First-principles data

## SrMgBi2 intermetallic (P4/nmm, #129)
DFT-r2SCAN results
total magnetic moment per atom: 0.00 μ_B/atom